formula; symmetry; functional; result
LaIrRhAs2; P4/nmm, #129; MACE-MPA-0 (machine-learned potential); cell volume (10 atoms) 190.8 Å³
Cs2NiF5; P4/mmm; r2SCAN+rVV10; "cell volume 161.7 Å³; number of atoms in the cell 8; volume per atom 20.21 Å³"
aluminum arsenide; -; PBEsol; "cell volume 183.2 Å³; number of formula units Z 4"
chalcostibite copper antimony disulfide; -; MACE-MPA-0+D3(BJ) (machine-learned potential); cell volume (16 atoms) 322.8 Å³
BaAg4Au8; I4/mmm; r2SCAN; cell volume (26 atoms) 511.4 Å³
TiIr2; Fd-3m, #227; optB88-vdW; "cell volume 386.7 Å³; number of formula units Z 8"
Ag2Zn3Ga; P-1, #2; r2SCAN; cell volume (12 atoms) 186.1 Å³
Y8FeSb3Se4; R-3m, #166; r2SCAN; "cell volume (hexagonal axes) 1264 Å³; number of atoms in the cell 48"
FeSnS3; Cc, #9; r2SCAN; cell volume (Z = 4) 397.2 Å³
Ti5Nb; Pmmm; optB88-vdW; cell volume (Z = 1) 103.8 Å³
SrZrGeO5; C2/c; r2SCAN; "cell volume 452.2 Å³; number of formula units Z 4"
Cu4Hg8Ga3RhS16; I-4, #82; r2SCAN; "cell volume 1405 Å³; number of formula units Z 2"